IrSr₄O₆ (R-3c)
functional: r2SCAN
vib. free energy (50 K): 50 meV per atom
vib. free energy (100 K): 48 meV per atom
vib. free energy (200 K): 35 meV per atom
vib. free energy (298 K): 14 meV per atom
vib. free energy (600 K): -90 meV per atom
vib. free energy (1000 K): -286 meV per atom

LaO(NO3) (Pcca)
functional: r²SCAN+rVV10
averaged La self-IFC: 207 N/m
averaged N self-IFC: 926 N/m
averaged O self-IFC: 318 N/m

VAl₂GaO₆ (R3)
functional: r²SCAN+U and HSE06
highest polar LO phonon frequency: 815 cm-1

VZr₁₅O₃₂ (P1)
functional: r²SCAN+U
theoretical density: 5.69 g/cm^3
E_hull (compound itself excluded from the hull): 17 meV per atom

AlIn₃N₃Sb (R3m)
functional: PBEsol
frequency of the lowest Γ-point optical mode (negative values denote imaginary frequencies): 22.50 cm-1

Na₃AgC₂O₆ (C2/m)
functional: r²SCAN shifted to the HSE06 gap
n(0): 1.62
ion-clamped dielectric constant: 2.63
index of refraction n for 589 nm light: 1.64
birefringence Δn at long wavelengths: 0.167
optical anisotropy Δn (589 nm): 0.179
νd: 51

Rb3P6N11 (P4132), at 300 K
functional: r2SCAN
median mean free path (MFP) of heat-conducting phonons: 9.6 nm
median group velocity of heat-carrying phonons: 2.5 km/s
median lifetime of heat-carrying phonons: 12 ps

YAc3Be4O10 (P1)
functional: r2SCAN
static εr: 21.8

TlGeI₃ (Pnma)
functional: r²SCAN+rVV10
electric field gradient (EFG) Vzz at thallium nuclei: -2.59 ×10²¹ V/m²
η of the EFG at Tl: 0.52
electric field gradient (EFG) Vzz at germanium nuclei: -2.24 ×10²¹ V/m²
η of the EFG at Ge: 0.17
modulus of the germanium nuclear quadrupole coupling e²Qq/h: 10.6 MHz
highest zero-field quadrupole resonance frequency of the Ge nuclei: 1.76 MHz

NpSr₂Cs₂O₆ (C2/m)
functional: r2SCAN
magnitude of the Np spin magnetic moment with spin-orbit coupling: 0.96 Bohr magnetons
spin contribution to the total magnetic moment with SOC: 0.94 μB per formula unit

amorphous Fe-B (26 at.% B, balance Fe)
functional: r2SCAN
remark: a learned potential made the glass; this method failed its lab check
lattice thermal conductivity at 300 K: 0.93 W/(m K)

CuSbTe (P2₁3)
functional: r2SCAN
E_form: 0.03 eV per atom